Ag2Zn2AlGaTe6 (P1); HSE06; volume of the unit cell (12 atoms): 363.5 Å³
Li2PtAl (F-43m); r2SCAN; volume of the conventional unit cell (Z = 4): 217.5 Å³
AlB2-type WB2 (P6/mmm); MACE-MPA-0 (machine-learned potential); cell volume (3 atoms): 26.26 Å³
Fe7Co (Im-3m); SevenNet-l3i5 (machine-learned potential); volume of the conventional unit cell: 187.2 Å³; number of formula units Z: 2; volume per atom: 11.70 Å³
SrAu3Ga2 (P6/mmm); AM05; unit cell volume: 121.8 Å³; number of atoms in the cell: 6
SrCo2GeAs (I4mm); r2SCAN; unit-cell volume (10 atoms): 178.1 Å³; volume per atom: 17.81 Å³
Heusler Pd2HfAl; r2SCAN; cell volume V (16 atoms): 259.5 Å³; volume per atom: 16.22 Å³
ZrPtIn5 (P4/mmm); r2SCAN; cell volume V (7 atoms): 155.3 Å³; volume per atom: 22.19 Å³
KB2F7 (C2); PBE; volume of the unit cell: 428.2 Å³; number of formula units Z: 2; volume per atom: 21.41 Å³
CsRb2AsF6 (R3); PBEsol; unit-cell volume (hexagonal axes, 30 atoms): 616.4 Å³
ErNi4Cd (F-43m); PBE; cell volume (Z = 4): 344.2 Å³; volume per atom: 14.34 Å³
Rb2FeSnCl6 (Immm); r²SCAN+U+rVV10; unit cell volume: 568.2 Å³; number of formula units Z: 2
Ru2Co8In5Ga (I4/mmm); r2SCAN; unit cell volume (32 atoms): 454.8 Å³
Hf2CuGe2 (C2/m); r²SCAN+SOC; volume of the conventional unit cell: 333.6 Å³; number of atoms in the cell: 20; volume per atom: 16.68 Å³
PrNiHg (P-62m); r2SCAN; cell volume (9 atoms): 191.2 Å³
SnGe2Si2 (Imm2); r²SCAN+SOC; unit cell volume: 477.3 Å³; number of formula units Z: 4
MgAuPd2 (P4/mmm); HSE06; unit cell volume: 63.72 Å³; number of atoms in the cell: 4; volume per atom: 15.93 Å³
PdPt2Sb2 (R-3m); r²SCAN+rVV10; unit cell volume (hexagonal axes): 295.2 Å³; number of atoms in the cell: 15
rock-salt HfN (Fm-3m); SevenNet-l3i5 (machine-learned potential); cell volume: 93.40 Å³; number of formula units Z: 4
MoReS2Se2 (P-6m2); PBE+D3(BJ); volume of the unit cell (Z = 1): 108.0 Å³
In2ZrTi (P4mm); r2SCAN; cell volume: 86.67 Å³; number of atoms in the cell: 4
BaCuN (C2/c); r2SCAN; cell volume V: 743.4 Å³; number of atoms in the cell: 36
ZnGaAlS4 (I-4); CHGNet 0.3.0 (machine-learned potential); conventional cell volume (14 atoms): 304.7 Å³
Th2SnN2S2 (R-3m); r2SCAN; unit cell volume (hexagonal axes): 440.8 Å³; number of formula units Z: 3